{"formula": "Pd7Gd3P4", "sg": "C2/m", "xc": "r²SCAN", "cell volume V (Z = 2) [Å³]": 472.1}
{"formula": "NiMnGeO4", "sg": "Imma", "xc": "PBE+U", "unit cell volume [Å³]": 625.0, "number of formula units Z": 8}
{"formula": "Al2Ba2Te5", "sg": "C2/c", "xc": "r²SCAN", "unit cell volume [Å³]": 2737, "number of formula units Z": 8, "volume per atom [Å³]": 38.02}
{"formula": "TiSnMn2O6", "sg": "R3", "xc": "GGA-PBE", "conventional cell volume (hexagonal axes, 30 atoms) [Å³]": 351.0, "volume per atom [Å³]": 11.70}
{"formula": "Si7Se12S2", "sg": "Ibam", "xc": "HSE", "unit cell volume [Å³]": 2950, "number of atoms in the cell": 84, "volume per atom [Å³]": 35.12}
{"formula": "SnGeSi", "sg": "Cm", "xc": "GFN1-xTB (tight binding)", "volume of the unit cell [Å³]": 309.6, "number of atoms in the cell": 12}
{"formula": "Cu2CaAsSb", "sg": "P3m1", "xc": "GGA-PBEsol", "unit-cell volume (5 atoms) [Å³]": 103.1, "volume per atom [Å³]": 20.61}
{"formula": "Ni2Ho3P6", "sg": "I4/mmm", "xc": "GGA-PBE", "unit-cell volume (Z = 2) [Å³]": 402.2}